DFT-r2SCAN gives a (0001) slab of ordered Hf₀.₅Zr₀.₅AuGa (P6̄m2) a r²SCAN adsorption energy E_ads of molecularly adsorbed NH₃ of -1.51 eV.